Computed values

junction between LaScO3 and KxAg1−xTaO3 (x = 0.5), pseudomorphic on K0.5Ag0.5TaO3(001) / a dielectric-dependent hybrid with spin–orbit coupling (remark: this method failed a lab check: barrier for electrons) / conduction band offset Ec(second layer) − Ec(first layer) -2.422 eV
KLiLa2Br8 [P2/m] / HSE06 / calculated band gap 4.65 eV
RbCrBr3 [P-1] / r2SCAN+U+rVV10 / electron effective mass m* 3.90 m0
MgZrPd2 [#225] / PET-MAD-S 1.6 (machine-learned potential) / V/N 17.3 Å^3/atom